When C10H4O9Sr2 (space group C2/c, No. 15) is calculated with r²SCAN+rVV10, the unit cell volume is 1053 Å³ and the number of atoms in the cell is 100.

We ran vdW-DF3-opt2 on yttrium oxide (Y4O) (space group Pm-3m, No. 221) and found that its unit cell volume (5 atoms) is 117.8 Å³.

When Ag4BrF15Rb4 (space group Cm, No. 8) is calculated with r2SCAN, the cell volume V (Z = 2) is 912.0 Å³.

When AgBr6CuHgZn (space group C2, No. 5) is calculated with r²SCAN+rVV10, the conventional cell volume is 1088 Å³, the number of formula units Z is 4 and the volume per atom is 27.21 Å³.

We ran PBE+U on CoO6TeY (space group P-31c, No. 163) and found that its cell volume is 218.7 Å³ and its number of formula units Z is 2.

We ran r2SCAN on Sc6Rh5 intermetallic (space group Immm, No. 71) and found that its unit-cell volume (Z = 2) is 392.5 Å³.

We ran r²SCAN+D3(BJ) on tantalum niobium gallium boride (TaNbGaB) (space group Cm, No. 8) and found that its unit cell volume (Z = 4) is 236.7 Å³.

We ran mBEEF on GeSi5 (space group C222, No. 21) and found that its unit cell volume is 487.5 Å³ and its number of atoms in the cell is 24.

When O8SiTi3 (space group P3m1, No. 156) is calculated with SevenNet-l3i5+D3(BJ) (machine-learned potential), the unit cell volume (Z = 1) is 271.6 Å³.

When lithium titanium arsenide (LiTi2As3) (space group P-4m2, No. 115) is calculated with OFR2, the unit cell volume is 96.56 Å³ and the number of formula units Z is 1.

We ran PBEsol on CdHg3S2Te2 (space group R3m) and found that its unit cell volume (hexagonal axes) is 711.8 Å³, its number of atoms in the cell is 24 and its volume per atom is 29.66 Å³.

When Pb2SSe (space group P4/mmm, No. 123) is calculated with OFR2, the unit cell volume is 108.9 Å³ and the number of formula units Z is 1.